huntite CaMg$_3$(CO$_3$)$_4$; r2SCAN; vibrational contribution to the entropy at 50 K: 14 J/(mol K); vibrational contribution to the entropy at 100 K: 62 J/(mol K); vibrational contribution to the entropy at 200 K: 186 J/(mol K); vibrational contribution to the entropy at 298 K: 294 J/(mol K); vibrational contribution to the entropy at 600 K: 544 J/(mol K); vibrational contribution to the entropy at 1000 K: 766 J/(mol K) [measured: standard entropy 299.5 J/(mol K) (huntite, 298.15 K)]
CaCuP [I41md]; r2SCAN; ΔE$_{hull}$: 60 meV atom⁻¹; cohesive energy (E$_{coh}$): 4.06 eV atom⁻¹; density of states at the Fermi level: 0.26 per eV per atom; Sommerfeld parameter γ from the bare DOS at E$_F$: 1.86 mJ/(mol K²); density: 4.04 g/cm^3